Computed values

DFT-r2SCAN predicts that intermetallic LaPd₅ (space group #65) has a magnetization M of 0.00 μB per atom. DFT-r2SCAN gives the rhenium cobalt boride ReCoB (space group #189) a maximum local magnetic moment of 0.99 μB, a volume magnetization μ_0M of 0.55 T, an absolute value of the spin polarization at E_F of 12 % and a ferromagnetic stabilization energy relative to the lowest competing magnetic order of 19.9 meV per magnetic atom. Experimentally, MnSi (P213) has a saturation moment per atom of 0.2 μB (magnetization measurement). DFT (LDA) predicts that B20 MnSi (space group #198) has a magnetization M of 0.39 μB per atom. DFT-r2SCAN gives tetragonal SmVO₄ (space group #141) an enthalpy of formation of -3.29 eV atom⁻¹. rev-vdW-DF2 predicts that NbOBr₂F (space group #44) has a V/N of 24.4 Å^3/atom. DFT-r2SCAN gives the hafnium platinum hydride Hf₂PtH₂ (space group #139) a V/N of 12.6 Å^3/atom. DFT-r2SCAN gives CuMoO₄-III (space group #2) a maximum local magnetic moment of 0.65 μB, a volume magnetization μ_0M of 0.00 T and a ferromagnetic stabilization energy relative to the lowest competing magnetic order of -22 meV per magnetic atom. DFT-r2SCAN gives MgGeN₂ (space group #166) (remark: doubtful: it includes the strain energy of another functional's geometry) an enthalpy of formation of -0.54 eV atom⁻¹. DFT-r2SCAN predicts that the strontium lanthanum fluoride SrLaF₅ (space group #109) has an enthalpy of formation of -4.36 eV atom⁻¹. DFT-r2SCAN predicts that Ti4CN (space group I-4m2) has a density of electronic states g(E) within roughly 0.4 eV on either side of the Fermi level of 0.498 states/eV per atom. DFT-r2SCAN gives Au4InBi (space group F-43m) a bulk modulus B of 104 GPa. DFT-PBEsol predicts that ordered CaI₀.₂₅Br₁.₇₅ (space group #8) has a hole conductivity effective mass (directional harmonic mean) of 1.491 m0.